Formula	Space group	Case	Theory	Remark	Result
Fr2RbMoF6	Fm-3m	-	r2SCAN+U	-	Curie Weiss temperature -0.95 K
solid hydrogen peroxide (HO)	-	(110) plane strained biaxially by +1.6%	PET-OMat-S+D3(BJ) (machine-learned potential)	without LO-TO splitting	highest zone-center phonon frequency 3161 cm-1
crystalline NbTiN2–hafnium oxide interface	-	-	r2SCAN	a learned potential made the glass	work function of the parted electrode 2.835 eV; unrelaxed work of separation 1.793 J/m²
diamond-cubic Ge	Fd-3m	P on Ge's site next to a vacancy of Ge	HSE06	-	transition level above valence band (0/-1) 0.16 eV; transition level below conduction band (0/-1) 0.59 eV; transition level above valence band (-1/-2) 0.40 eV; transition level below conduction band (-1/-2) 0.35 eV; transition level above valence band (-2/-3) 0.60 eV; transition level below conduction band (-2/-3) 0.15 eV
Ra2NpN3	Cmme	-	HSE06	-	computed band gap 1.01 eV
W2NbC2N	Amm2	-	r2SCAN	-	density of states within about 0.2 eV of the Fermi level 0.118 states/eV per atom; Drude plasma energy (mean over directions) 2.037 eV; resistivity times mean free path, ρλ (mean over directions) 47.98 10⁻¹⁶ Ω m²
Zn3CdSTe3	Pmm2	Vac_Te× center (next to 2 Cd and 2 Zn), 32-atom supercell, referenced to the pure elements	PBEsol	-	formation energy 1.90 eV
GaIn2Mg8	C2/m	-	r2SCAN	-	quadrupole coupling size (Ga) 4.03 MHz; highest NQR line (Ga) 2.16 MHz
ScSrRbCl6	P-31c	-	r2SCAN+rVV10	-	computed band gap 4.71 eV
Pd2Te3	P-3m1	Te_i× center, supercell of 30 atoms, under tellurium-rich conditions	r2SCAN+rVV10	-	formation energy 1.85 eV
Cu4PdY	F-43m	-	r2SCAN	-	mean Bader charge (Y) 1.70 e; mean Bader charge (Pd) -0.70 e; mean Bader charge (Cu) -0.25 e
B1 holmium monophosphide	-	-	r2SCAN + spin-orbit coupling	The undoped crystal's own electrons and holes change the coefficient by 10 μV/K or more up to 10²⁰ per cm³ at 300 K, up to 10²¹ at 600 K and up to 10²¹ at 900 K, and the second set's often at heavier doping and lower temperature too. Those values, of which some even have their sign reversed, hang on the overlap, and on giving electrons and holes the same relaxation time. r2SCAN can close a real gap. In the DFT code and without spin-orbit coupling, HSE06 gives these bands no gap	undoped carriers of each sign (300 K) 3.2e+20 per cm³; undoped carriers of each sign (600 K) 3.4e+20 per cm³; undoped carriers of each sign (900 K) 3.7e+20 per cm³
InGaB3P5	Cm	on the lattice of InGaB3As5	r2SCAN	-	computed band gap 0.80 eV
hexagonal boron nitride	-	(Al_B + C_B) complex	PBE0	some electrons of Al_B–C_B(-2) may be the host's own; the host may rearrange around Al_B–C_B(-2); some electrons of Al_B(-2) may be the host's own	binding energy (positive if they attract) (Al_B(-2) + C_B(0) → Al_B–C_B(-2)) 0.28 eV
InZn2AgSe4	P-3m1	-	HSEsol	-	computed least direct gap 0.30 eV; density 5.99 g/cm³; energy above competing phases 53 meV/atom
Zn4Mg3O7	R3m	(0001) plane strained biaxially by +3%	r2SCAN	-	static dielectric constant 8.0